Computed values

Crystal; Symmetry; Method; Remark; Net moment [μB per formula unit]
AlB2-type CrB2; P6/mmm; r2SCAN+rVV10; other calculations of this phase find no net moment; 1.90
Mn-Pd compound Mn3Pd; Immm, orthorhombic; DFT-r2SCAN; -; 0.00
BaPbF4 (barium lead fluoride); P4/mmm, tetragonal; DFT-r2SCAN; -; 0.00
La-Y-In compound LaYIn4; Imm2, orthorhombic; DFT-r2SCAN; the magnetic order is undecided; 0.47
Ti-Pt-Al compound TiPtAl; P6_3/mmc, hexagonal; DFT-r2SCAN; -; 0.00
LiYMo2O8 (lithium yttrium molybdenum oxide); P-1, triclinic; DFT-HSE06; -; 0.00
V5Si (vanadium silicide); Cmmm, orthorhombic; DFT-r2SCAN; -; 0.00
PtIn2Se5 (platinum indium selenide); I4_1/amd, tetragonal; r2SCAN+rVV10; -; 0.00
SrSb2O6; R32, rhombohedral; DFT-HSE06; -; 0.00
Mg2CdAs2; Ibca; DFT-r2SCAN; -; 0.00
Co-Cu compound CoCu2; I4/mmm, tetragonal; DFT-PBE; another spin order may be lower; 1.65
NiCrO3 (nickel chromium oxide); R-3, rhombohedral; DFT-r2SCAN; the magnetic order is undecided; 0.00